DFT results

compound & space group & functional & remark & result \\
\hline
MoO$_{3}$-II & - & optB88-vdW & - & volume of the unit cell (8 atoms) 100.8 Å³ \\
MnCsBr$_{3}$ & P6$_{3}$/mmc, no. 194 & PBEsol & not the ground state & volume of the unit cell (10 atoms) 315.3 Å³ \\